First-principles data

Zn₄Ba₃ (Immm) / a learned potential, harmonic, at constant volume, without any electrons' part, on a structure that the potential relaxed and DFT didn't / harmonic heat capacity at 298 K by a learned potential: 172.2 J/(mol K)
In₃Pt₂ScY₂ (Amm2) / r2SCAN / energy above hull: 34 meV/atom / cohesive energy: 4.82 eV/atom / states at Fermi level: 0.54 per eV per atom / unenhanced Sommerfeld coefficient: 10.16 mJ/(mol K²) / density: 8.91 g/cm³ / formation energy with spin-orbit coupling: -0.959 eV/atom
IrO₂ (Pa3̄) / PBEsol / lowest optical phonon at the zone centre (negative if imaginary): 187.5 cm⁻¹ / mean linear thermal expansion coefficient at 300 K: 3.982 10⁻⁶/K / mean Grüneisen parameter at 300 K: 1.285 / heat capacity at constant pressure at 300 K: 53.61 J/(mol K) / entropy at 298.15 K: 46.29 J/(mol K); vs observed: IrO2 (P42/mnm): linear thermal expansion coefficient = 1.7 10⁻⁶/K (along c, 300 K), heat capacity = 57.3 J/(mol K) (298 K); IrO2 (tetragonal, P42/mnm): standard entropy = 51 J/(mol K) (298 K)
NaK₂BP₂ (C2/m) / r2SCAN+rVV10 / vibrational entropy (50 K): 26.4 J/(mol K) / vibrational entropy (100 K): 75.6 J/(mol K) / vibrational entropy (200 K): 150.0 J/(mol K) / vibrational entropy (298 K): 200.4 J/(mol K) / vibrational entropy (600 K): 297.0 J/(mol K) / vibrational entropy (1000 K): 370.8 J/(mol K)
Sn₇Ni₂Nd₃ (Cmmm) / PBEsol+DMFT at 600 K with a fixed double counting (remark: 4f levels left out) / magnetic ions' share of the states at the poorer edge of the gap by DMFT, taken as 0 if there is no gap or a wide band sets it: 0.00 % / electronic heat capacity coefficient by DMFT: 10.0 mJ/(mol K²)
NbLi₃O₄ (Pmn2₁) / r2SCAN / isochoric heat capacity (50 K): 15.2 J/(mol K) / isochoric heat capacity (100 K): 46.4 J/(mol K) / isochoric heat capacity (200 K): 108.8 J/(mol K) / isochoric heat capacity (298 K): 144.0 J/(mol K) / isochoric heat capacity (600 K): 181.6 J/(mol K) / isochoric heat capacity (1000 K): 192.8 J/(mol K)
ZrV2CrC4 (R3m) / PBEsol+DMFT / electronic heat capacity coefficient γ: 12.456 mJ/(mol K²)
GaAlZnV (I4̄m2), 1 + 1 superlattice / PBEsol+DMFT / electronic heat capacity coefficient γ: 7.440 mJ/(mol K²)